Calculated properties

K2NiF4-type Ba2ZrS4
functional: vdW-DF3-opt2
calculated least direct gap: 0.68 eV

ZnGe2O2N2 in R-3m
functional: HSE06+D3
calculated least direct gap: 4.02 eV
density: 5.87 g/cm³
energy above competing phases: 62 meV/atom

AgZn2BO4 in I-42m
functional: HSE
calculated least direct gap: 3.11 eV

C16H20CoN14 in P-1
functional: HSE
calculated least direct gap: 3.73 eV

Ba6Bi2AsN in P21/c
functional: HSE
calculated least direct gap: 1.12 eV
calculated band gap with spin-orbit coupling: 1.02 eV
calculated least direct gap with spin-orbit coupling: 1.02 eV

NaLi3(NH2)4 in I-4
functional: HSE06+D3
calculated least direct gap: 4.52 eV
density: 1.34 g/cm³
energy above competing phases: 4 meV/atom

C16H12FNO2S in P-1
functional: HSE
calculated least direct gap: 4.19 eV
calculated band gap with spin-orbit coupling: 4.17 eV

Th(HSO4)2(SO4) in P-1
functional: HSE
calculated least direct gap: 6.91 eV
calculated band gap with spin-orbit coupling: 6.83 eV
calculated least direct gap with spin-orbit coupling: 6.86 eV

USn2Cl8 in C2/m
functional: HSE
calculated least direct gap: 2.93 eV

MgHf2RhPt2Sb3 in P3m1
functional: r²SCAN
calculated least direct gap: 0.09 eV

H2Te2O3F4 in Fdd2
functional: HSE
calculated least direct gap: 6.15 eV
calculated band gap with spin-orbit coupling: 6.02 eV
calculated least direct gap with spin-orbit coupling: 6.02 eV

BePtBr6 in C222_1
functional: HSE
calculated least direct gap: 2.36 eV
calculated band gap with spin-orbit coupling: 2.29 eV